Task: estimate the r2SCAN+rVV10 result for triclinic BaAg2RuBr8 (space group P-1).
Answer: layer thickness between outermost atomic planes 3.52 Å, bulk interlayer spacing 5.80 Å and shortest distance between atoms in adjacent layers 3.61 Å

Q: What does r2SCAN+rVV10 give for Zr2SbSe6 (space group C2/m)?
A: The layer thickness between outermost atomic planes is 3.19 Å, the layer strain upon isolation from the bulk is 0.0 %, the bulk interlayer spacing is 6.30 Å and the shortest distance between atoms in adjacent layers is 3.63 Å.

Q: What does r2SCAN+rVV10 give for hexagonal ScI2 (space group P63mc)?
A: The layer thickness between outermost atomic planes is 3.62 Å, the layer strain upon isolation from the bulk is 0.0 %, the bulk interlayer spacing is 7.09 Å and the shortest distance between atoms in adjacent layers is 4.19 Å.

Task: estimate the r2SCAN+rVV10 result for monoclinic GeTeSe (space group P21/m).
Answer: layer thickness between outermost atomic planes 3.01 Å, bulk interlayer spacing 5.13 Å and shortest distance between atoms in adjacent layers 3.38 Å

Q: What does r2SCAN+rVV10 give for monoclinic InSnF3 (space group Cm)?
A: The layer thickness between outermost atomic planes is 2.81 Å, the bulk interlayer spacing is 5.21 Å and the shortest distance between atoms in adjacent layers is 3.66 Å.

Q: What does r2SCAN+rVV10 give for BaRhGe (space group P4/nmm)?
A: The layer thickness between outermost atomic planes is 5.59 Å, the layer strain upon isolation from the bulk is 0.0 %, the bulk interlayer spacing is 9.68 Å and the shortest distance between atoms in adjacent layers is 4.96 Å.

Q: What does r2SCAN+rVV10 give for Y4P3 (space group R-3m)?
A: The layer thickness between outermost atomic planes is 9.48 Å, the layer strain upon isolation from the bulk is -0.2 %, the bulk interlayer spacing is 12.68 Å and the shortest distance between atoms in adjacent layers is 3.91 Å.